Simulation summary

crystal	symmetry	functional	unit cell volume (Z = 2) [Å³]
trigonal LiCaFeF6	P-31c, trigonal	r2SCAN+U	222.1